GaAs/In0.0625Al0.25Ga0.6875As heterostructure, pseudomorphic on GaAs(001) by HSE06 + spin-orbit coupling -> Ec(second layer) - Ec(first layer) 0.134 eV, Ev(first layer) - Ev(second layer) 0.109 eV, computed energy gap of the first layer 1.304 eV, computed energy gap of the second layer 1.548 eV